compound	space group	method	remark	result
TiGa3Si2	Cmc21	r2SCAN meta-GGA	-	unit cell volume 1177 Å³; number of atoms in the cell 72; volume per atom 16.35 Å³
tetragonal LuNi₉Hg₂	P4/mbm	DFT (PBE)	-	unit cell volume 324.7 Å³; number of formula units Z 2; volume per atom 13.53 Å³
NaCaRh4Ge4	P4/mmm	r2SCAN meta-GGA	-	unit cell volume 177.5 Å³; number of atoms in the cell 10; volume per atom 17.75 Å³
triclinic NbReO₆	P1̄	r2SCAN+rVV10	-	unit cell volume 196.8 Å³; number of formula units Z 2
tetragonal SrInAlSe₄	P4/nbm	r2SCAN meta-GGA	-	cell volume V 406.1 Å³; number of atoms in the cell 14
orthorhombic RbLi₂I₂Br	Pmn2₁	r2SCAN+rVV10	-	volume of the conventional unit cell 432.0 Å³; number of atoms in the cell 12; volume per atom 36.00 Å³
tetragonal GeSb₂Te₄	I4̄m2	DFT (PBEsol)	-	unit cell volume 430.1 Å³; number of formula units Z 2
orthorhombic AlGa₃N₄	Pmm2	GFN1-xTB (tight binding)	-	unit-cell volume 102.1 Å³; number of formula units Z 1
K2SnBr6	P4/mnc	DFT (PBE)	-	unit-cell volume 639.4 Å³; number of atoms in the cell 18
RbCd2F6	P-31m	r2SCAN meta-GGA	-	unit cell volume 175.0 Å³; number of atoms in the cell 9
Sn2STe	R-3m	DFT (PBEsol)	-	unit cell volume (hexagonal axes, 12 atoms) 323.4 Å³
tetragonal Zr₂W₇Cu₃	P4/mmm	r2SCAN meta-GGA	-	cell volume (12 atoms) 191.4 Å³
hexagonal TlBaLaBr₆	P6̄	r2SCAN+rVV10	-	conventional cell volume 280.9 Å³; number of formula units Z 1
YRu2GaSi	I4mm	MS2	-	unit cell volume 171.5 Å³; number of formula units Z 2
rhombohedral TaV₂MoO₆	R3	DFT (PBEsol)	doubtful	unit cell volume (hexagonal axes) 311.2 Å³; number of formula units Z 3
Er2SiO5	P21/c	r2SCAN meta-GGA	-	volume of the unit cell (32 atoms) 388.5 Å³